Calculated properties

At the r2SCAN+D3 level, cubic vanadium monoxide shows a spin moment of V of 2.02 μB.